Computed values

Within r²SCAN, Al2 La1 Y4 in R-3m is found to have a magnitude of the Al quadrupole coupling constant of 0.264 MHz and a max. NQR freq. (Al) of 0.079 MHz.
Au1 Bi1 Mg1 Te3 in P2_1/m was studied in r2SCAN+rVV10, where its magnitude of the Mg quadrupole coupling constant equals 10.1 MHz and its max. NQR freq. (Mg) equals 3.01 MHz.
Within r²SCAN, Al3 Rh1 Y2 in R-3m is found to have a magnitude of the Al quadrupole coupling constant of 4.54 MHz and a max. NQR freq. (Al) of 1.22 MHz.
Within r²SCAN, Al2 Au1 Mn1 in P4/mmm is found to have a magnitude of the Al quadrupole coupling constant of 0.989 MHz and a max. NQR freq. (Al) of 0.297 MHz.
Within r²SCAN, Ge6 La2 Mg1 in C2/m is found to have a magnitude of the Mg quadrupole coupling constant of 8.34 MHz and a max. NQR freq. (Mg) of 2.40 MHz.
C11H10MoNO4Pt in P-1 was studied in r2SCAN+rVV10, where its magnitude of the Mo quadrupole coupling constant equals 5.52 MHz and its max. NQR freq. (Mo) equals 1.47 MHz.
Within r²SCAN, CsMnH3 in P63/mmc is found to have a magnitude of the Mn quadrupole coupling constant of 29.4 MHz, a max. NQR freq. (Mn) of 8.81 MHz, a main component Vzz of the EFG tensor at H of -0.28 ×10²¹ V/m², a H quadrupolar asymmetry parameter ηQ of 0.18, a magnitude of the H quadrupole coupling constant of 0.019 MHz and a max. NQR freq. (H) of 0.015 MHz.
Ir1 Pd1 Sc2 in P4/mmm was studied in r²SCAN, where its magnitude of the Pd quadrupole coupling constant equals 18.5 MHz and its max. NQR freq. (Pd) equals 5.54 MHz.